DFT results

CuMgO₄V (Cmcm, orthorhombic) was studied in r2SCAN+U, where its bulk modulus equals 126 GPa.
Within r2SCAN meta-GGA, Sr2Pd6Bi (C2/m) is found to have a L* value of 77, a CIELAB red-green coordinate a* of 5, a b* of 4 and a metric chroma C*$_{ab}$ of 6.
CaFeTaO5 (C2/c) was studied in r2SCAN+U, where its effective electron mass m*$_{e}$ (∥ [101]) equals 3.3 m_e, its m$_{e}$* (5° from [10$\bar{1}$]) equals 11 m_e and its electron effective mass along [010] equals 15 m_e.
vacancy-ordered double perovskite Cl$_{6}$PdRb$_{2}$ was studied in r2SCAN+rVV10, where its bulk modulus divided by modulus of rigidity equals 1.80, its longitudinal sound velocity equals 3.15 km/s, its S-wave velocity V$_{S}$ equals 1.78 km/s, its mean sound velocity v$_{m}$ equals 1.98 km/s, its θ$_{Debye}$ equals 199 K and its lower limit of lattice thermal conductivity equals 0.43 W/mK.
Within r2SCAN+rVV10 with HSE06 band edges, Ti(0001) on ZnWO4(010) (wolframite structure) is found to have an n-type Schottky barrier of 0.61 eV.
Within GW (G₀W₀@PBE), Sc6TeO12 (R-3) is found to have a computed lowest direct bandgap of 5.808 eV and a median energy of optical excitations of 10.27 eV.
Ag$_{3}$GaIn$_{2}$Se$_{6}$ (C2) was studied in r2SCAN+rVV10, where its C$_{46}$ equals 0.2 GPa.
A native Sn interstitial in cubic perovskite BaO$_{3}$Sn (in the growth that favours it most) was studied in r2SCAN with HSE06 band edges (remark: further charges may be stable), where its E$_{form}$ at the VBM (q = 0) equals 7.59 eV.
GaOSc$_{3}$ (P6$_{3}$/mmc) was studied in r2SCAN+D3(BJ)-ATM, where its volume per atom equals 16.4 Å3/atom.
Within r2SCAN meta-GGA, Ga$_{4}$Ni$_{3}$Rh (R3) is found to have a formation energy from the elements of -0.45 eV/atom.
Within r2SCAN meta-GGA, CaO$_{2}$SSn (P4mm) is found to have a C$_{11}$ of 182 GPa, a C$_{12}$ of 85.6 GPa, a C$_{13}$ of 52.7 GPa, a C$_{33}$ of 140 GPa, a C$_{44}$ of 32.9 GPa and a C$_{66}$ of 79.3 GPa.
Within HSEsol, GeOSr$_{3}$ (Pnma) is found to have a computed E$_{g}$ of 0.62 eV.
a (11$\bar{2}$8)-oriented As$_{2}$NiY$_{2}$ surface (P6$_{3}$/mmc) (no spin) was studied in r2SCAN meta-GGA, where its surface energy σ equals 1.21 J m⁻².
Within PET-OMat-S (machine-learned potential), InN$_{4}$Sc$_{2}$Y (Pmmm) (+2.25% biaxial strain in the (010) plane) is found to have a strain energy of 12.72 meV per atom and an average in-plane stress (tensile positive) of 6.716 GPa.
Bi$_{3}$SeY$_{4}$ (Cmmm) was studied in r2SCAN+rVV10, where its mean Bader effective charge Q$_{B}$ of Y equals 1.71 e, its mean Bader effective charge Q$_{B}$ of Bi equals -1.75 e and its mean Bader effective charge Q$_{B}$ of Se equals -1.56 e.
Ir$_{3}$MgW$_{2}$ (P4/mmm) was studied in r2SCAN meta-GGA, where its computed E$_{g}$ (with SOC) equals 0.00 eV.